DFT results

* SrMo3(BO3)4 in P1: r2SCAN+U cV(298 K) 0.519 J/g·K
* PdGaO2 in R-3m: DFT (r2SCAN) ρ(300 K) 5.9 uOhm cm